With DFT-r2SCAN, we obtain for Bi2MgO4 (No. 135) (remark: without LO-TO splitting) a top zone-centre optical mode of 703 cm⁻¹.

Calculations on GePb4Te5 (No. 160) with DFT-r2SCAN yield a volume per atom of 33.4 Å^3/atom.

Calculations on Ag2BaIn2 (No. 62) with DFT-r2SCAN yield a formation energy per atom of -0.36 eV/atom.

With DFT-r2SCAN, we obtain for alpha-potassium bifluoride a stiffness coefficient c11 of 55.6 GPa, a stiffness coefficient c12 of 27.4 GPa, a stiffness coefficient c13 of 17.9 GPa, a stiffness coefficient c33 of 49.9 GPa, a stiffness coefficient c44 of 12.9 GPa and a stiffness coefficient c66 of 24.0 GPa.

With r²SCAN+rVV10 shifted to the HSE06 gap, we obtain for C10H12N2O4S (No. 2) a refractive index for 589 nm light polarised at an angle of 30° to the a-axis of 1.58, a n(589 nm) at 30° from the b axis of 1.93 and a RI at 589 nm (20° from the c axis) of 2.06.

Calculations on Nb4O12V (No. 1) with r²SCAN+U yield a density ρ of 4.75 g/cc and a signed distance to the hull of all other phases (positive above) of 49 meV atom⁻¹.

With r²SCAN with hybrid band edges, we obtain for an a-Al2Sr2O5/4H-SiC gate stack (remark: a learned potential made the glass) a VBO (4H-SiC − Al2Sr2O5) of 2.268 eV.

With DFT-r2SCAN, we obtain for the Mössbauer hyperfine parameters of 119Sn in Pd3Se2Sn2 (No. 166) a ⟨δ⟩ relative to CaSnO3 or SnO2 of 2.91 mm/s.

With DFT-r2SCAN, we obtain for B2Li4N4Ra (No. 15) a number of 2p electrons per boron atom in filled states of 1.6, a mean energy of the filled boron 2p states measured from the valence band edge of -3.23 eV, a number of 2p electrons per nitrogen atom in filled states of 4.5 and a mean energy of the filled nitrogen 2p states measured from the valence band edge of -2.40 eV.

With DFT-r2SCAN, we obtain for Na2LiAuSe2 (Ibam) an electron mass parallel to the a-axis of 0.41 m0, an effective electron mass in the c direction of 0.56 m0 and an electron effective mass along b of 1.1 m0.

Calculations on Ga3Ge5Zn2 (No. 2) with DFT-r2SCAN yield a formation energy per atom of 0.05 eV/atom.

With DFT-r2SCAN, we obtain for BZr2 (No. 160) a volume per atom of 17.1 Å^3/atom.

Calculations on Fe4OF7 (Cmc21) with r²SCAN+U yield an electron mass parallel to the a-axis of 42 m0.

Calculations on holes in Sn4GeTe5 (I4) with r²SCAN with spin–orbit coupling (remark: The undoped crystal's own electrons and holes change the coefficient by 10 μV/K or more up to 10¹⁹ per cm³ at 600 K and up to 10²⁰ at 900 K, and the second set's often at heavier doping and lower temperature too. Those values hang on the gap, and on giving electrons and holes the same relaxation time. r2SCAN usually makes a gap too narrow. HSE06 gives these bands a gap of 0.35 eV) yield a Seebeck coefficient at 300 K and a carrier concentration of 1e+18 cm⁻³ of 374 μV K⁻¹, a Seebeck coefficient at 300 K and a carrier concentration of 1e+19 cm⁻³ of 201 μV K⁻¹, a Seebeck coefficient at 300 K and a carrier concentration of 1e+20 cm⁻³ of 98 μV K⁻¹ and a Seebeck coefficient at 300 K and a carrier concentration of 1e+21 cm⁻³ of 32 μV K⁻¹.

With DFT-r2SCAN, we obtain for Pt2S4Sr (No. 11) a maximum polar-mode LO frequency ωLO of 475 cm⁻¹.

With r²SCAN shifted to the HSE06 gap, we obtain for high tridymite (silica) a static refractive index n(0) of 1.40, an ε∞ of 1.97, a real refractive index (589 nm) of 1.41, an optical birefringence (λ → ∞) of 0.000, a 589 nm birefringence of 0.000 and an Abbe no. of 88. In the lab, it shows a refractive index of 1.47 (tridymite, mean index, high-temperature form). In the lab, SiO2 (amorphous) shows an electronic permittivity of 2.25. In the lab, SiO2 (quartz, P3121) shows a size of the birefringence of 0.00891 (single crystal, at 750 nm).

With DFT-HSE06, we obtain for the (010) monazite-type strontium chromate surface (outermost layer a half layer of O, subsurface O, SrCrO, O, O, SrCrO, O, 2 O and O, from the bulk band edges) a surface ionization potential of 8.32 eV.

Calculations on Cl2F2RbSc (No. 123) with r²SCAN+D3(BJ) yield a mean high-frequency relative permittivity of 2.563, a directionally averaged long-wavelength refractive index of 1.601 and a refractive index difference ne − no of 0.126.

With DFT-r2SCAN, we obtain for Al2AuRhTi2 (No. 187) a number of 3p electrons per aluminum atom in filled states of 2.5 and a centroid of the occupied Al 3p PDOS (EF = 0) of -3.32 eV.

Calculations on niobium oxyphosphate (No. 33) with r²SCAN shifted to the HSE06 gap yield a direct absorption onset at α = 1 μm⁻¹ of 3.94 eV, a computed absorption threshold measured from the band-gap energy of 0.05 eV, a direct absorption onset at α = 10 μm⁻¹ of 4.62 eV, an absorption coefficient at 589 nm from direct transitions of 0.00 per μm and a theoretical maximum power conversion efficiency of a 0.5 μm thick solar cell from direct absorption of 0.1 %.

With DFT-r2SCAN, we obtain for Ge2Ni2Sr (No. 139) an electric field gradient Vzz at Sr of -2.50 ×10²¹ V/m², an asymmetry parameter of the electric field gradient at Sr of 0.00, a Sr quadrupolar coupling magnitude of 18.5 MHz, a frequency of the uppermost Sr NQR line of 3.08 MHz, an electric field gradient Vzz at Ni of 0.41 ×10²¹ V/m² and an asymmetry parameter of the electric field gradient at Ni of 0.00.

Calculations on TbAs (Fm-3m) with DFT-HSE06 yield a thermopower S (undoped, T = 300 K) of -6 μV K⁻¹, a thermopower S (undoped, T = 600 K) of -10 μV K⁻¹ and a thermopower S (undoped, T = 900 K) of -13 μV K⁻¹.

With DFT-r2SCAN, we obtain for LaIr2Si (Cmcm) a computed band gap in the presence of spin-orbit coupling of 0.00 eV.

With DFT-r2SCAN, we obtain for BGaMn (No. 65) a number of 3d electrons per manganese atom in filled states of 5.8, a centroid of the occupied Mn 3d PDOS (EF = 0) of -2.66 eV, a number of 4s electrons per gallium atom in filled states of 1.1, a centroid of the occupied Ga 4s PDOS (EF = 0) of -6.58 eV, a number of 4p electrons per gallium atom in filled states of 2.1 and a centroid of the occupied Ga 4p PDOS (EF = 0) of -3.63 eV.

With DFT-r2SCAN, we obtain for Ca3Pd4Ge4 (Immm) a net magnetic moment μ of 0.00 μ_B/atom.

With r²SCAN with HSE06 band edges, we obtain for Ag3Ga on a-Al2O3 (remark: a learned potential made the glass; doubtful) a Schottky barrier height for holes of 4.34 eV.

With N12, we obtain for Nb substituting for Hf in HfNiP (Pnma) (1 in 8) a DOS within ~0.4 eV of EF of 0.493 states/eV per atom.

Calculations on Ba2NiSbN (P4/mmm) with DFT-HSE06 yield a computed VBM–CBM gap of 0.00 eV.

With DFT-r2SCAN, we obtain for SrZn2AsN (Cmcm) a bulk elastic modulus of 77 GPa.

With r²SCAN+rVV10, we obtain for CsEuMgTe3 (No. 63) a Eu 5d projected DOS at the Fermi level (states/eV per Eu atom) of 0.054, a Eu 4f projected DOS at the Fermi level (states/eV per Eu atom) of 1.46, a Te 5s projected DOS at the Fermi level (states/eV per Te atom) of 0.002 and a Te 5p projected DOS at the Fermi level (states/eV per Te atom) of 0.40.

Calculations on C4CoCsO4 (No. 82) with DFT-HSE06 yield a computed VBM–CBM gap of 5.06 eV.

Calculations on BaMnO3 (P63cm) (temperature: 300) with DFT-r2SCAN (remark: without scattering by spins) yield a r2SCAN Boltzmann-transport lattice thermal conductivity κl along the best-conducting direction at 300 K of 28.14 W m⁻¹ K⁻¹, an average lattice thermal conductivity κL at 300 K without isotope scattering (Boltzmann transport equation, r2SCAN) of 11.14 W m⁻¹ K⁻¹, a lattice thermal conductivity along the a axis at 300 K from the Boltzmann transport equation with r2SCAN of 1.98 W m⁻¹ K⁻¹, a lattice thermal cond. κ_latt ∥ b (T = 300 K, r2SCAN, Boltzmann eq.) of 1.98 W m⁻¹ K⁻¹ and a c-axis lattice thermal conductivity at 300 K from the Boltzmann transport equation with r2SCAN of 28.14 W m⁻¹ K⁻¹.